First-principles data

fluorite-type PtIn2 by DFT (r2SCAN) => unit cell volume (12 atoms) 262.1 Å³
SrInRuO5 [No. 12] by DFT (r2SCAN) => unit-cell volume 412.5 Å³, number of atoms in the cell 32
Co2AuCuN [No. 123] by DFT-PBEsol (remark: not the ground state) => cell volume V 54.87 Å³, number of formula units Z 1
ordered Zr0.5Ti0.5Si2 [No. 38] by DFT-PBEsol => conventional cell volume (12 atoms) 181.7 Å³
Bi2CoO6 [No. 150] by DFT (r2SCAN) => conventional cell volume 333.7 Å³, number of atoms in the cell 27
Re2Al [No. 139] by DFT-PBE => cell volume V 86.18 Å³, number of atoms in the cell 6
HgMnSeTe [No. 156] by DFT-PBEsol (remark: not the ground state) => cell volume (12 atoms) 351.2 Å³
ordered Sn0.5Ge0.5Se [No. 123] by MACE-MPA-0 (machine-learned potential) => unit cell volume 100.6 Å³, number of atoms in the cell 4
KLi2Sb [R3m] by DFT (r2SCAN) => volume of the unit cell (hexagonal axes) 365.2 Å³, number of formula units Z 3
HgZn3S4 [No. 8] by AM05 => cell volume V 333.6 Å³, number of formula units Z 2
cubic perovskite LaAlO3 by DFT-PBEsol => unit cell volume (5 atoms) 53.82 Å³
CsV2Br8 [No. 2] by r2SCAN+U+rVV10 => volume of the conventional unit cell (11 atoms) 371.2 Å³
LiMnBi2 [No. 129] by DFT-PBEsol (remark: not the ground state) => cell volume V 182.9 Å³, number of formula units Z 2
KNbO3 [No. 38] by DFT (LDA) => unit cell volume (10 atoms) 124.6 Å³
Sb3AsO6 [P21] by r2SCAN+rVV10 => cell volume (Z = 2) 324.6 Å³, volume per atom 16.23 Å³
Y2InSn [No. 38] by DFT (r2SCAN) => volume of the conventional unit cell 223.1 Å³, number of atoms in the cell 8, volume per atom 27.89 Å³
Sr2MgNi2 [Immm] by DFT (r2SCAN) => volume of the unit cell (Z = 2) 240.8 Å³
CaZn3Au4 [No. 123] by hybrid DFT (HSE06) => volume of the unit cell (8 atoms) 143.0 Å³
FeB [No. 63] by DFT-PBEsol => volume of the conventional unit cell (8 atoms) 61.91 Å³, volume per atom 7.739 Å³
Te4Sb3AsSe2 [No. 8] by optPBE-vdW => cell volume 629.7 Å³, number of atoms in the cell 20, volume per atom 31.48 Å³
Pd2CdIn5 [No. 38] by DFT-PBEsol => unit cell volume 328.8 Å³, number of formula units Z 2
Zn2SO [No. 123] by DFT-PBEsol => cell volume (Z = 1) 51.46 Å³
NbCu2 [No. 71] by MS-PBEl => unit cell volume (6 atoms) 81.97 Å³
BaAg2TiSSe3 [No. 8] by MACE-MPA-0 (machine-learned potential) => volume of the unit cell (Z = 2) 435.0 Å³, volume per atom 27.19 Å³